Computed values

Formula	Symmetry	Method	m*/m_band (DMFT)	DMFT Sommerfeld coefficient Cel/T per formula unit [mJ/(mol K²)]	DMFT instantaneous local magnetic moment [μ_B]	Long-time μ_loc (DMFT) [μ_B]	Band gap of the paramagnetic state from DMFT [eV]
cubic perovskite BaNbO3	Pm-3m	PBEsol+DMFT at 600 K, paramagnetic	1.26	4.5	1.489	0.19	0.0